First-principles data

NaTl3Be2Cl8 (P-3m1, trigonal); r2SCAN+rVV10; cell volume (14 atoms) 348.6 Å³
2H β-gallium selenide; PET-OMat-S+D3(BJ) (machine-learned potential); unit cell volume 196.6 Å³; number of atoms in the cell 8